Simulation summary

## tetragonal GaInAg2 (space group P4/mmm)
rVV10 results
remark: doubtful: it relaxed to a cell whose proportions differ from the given one's by over 8%
unit cell volume: 80.53 Å³
number of formula units Z: 1